Computed values

At the r2SCAN+rVV10 level, I4/mmm NbPd3(001) on Fm-3m TaN(100) shows an interfacial work of separation of 3.48 J/m^2, a shortest interfacial contact distance of 2.10 angstrom and a Φ(film) − Φ(substrate) of 1.67 eV.

At the r2SCAN+rVV10 level, a film of V5Si3(100) [I4/mcm] on AuSn4(010) [Ccce] shows an interfacial work of separation of 2.80 J/m^2, a shortest interfacial contact distance of 2.48 angstrom and a Φ(film) − Φ(substrate) of -0.56 eV.

According to r2SCAN+rVV10, a film of BaTiO3(010) [Amm2] on LaScO3(100) [Pnma] has an interfacial work of separation of 2.77 J/m^2, a shortest interfacial contact distance of 1.99 angstrom and an interface dipole potential step ΔV of 0.09 eV.

At the r2SCAN+rVV10 level, Pb(111) on a TaN(11−20) (ε-TaN type) substrate shows an interfacial work of separation of 0.820 J/m^2, a min(W_sep, 2γ_metal) of 0.817 J/m^2, a contact angle of 41.0 deg and an equilibrium interfacial distance d_0 of 2.60 angstrom.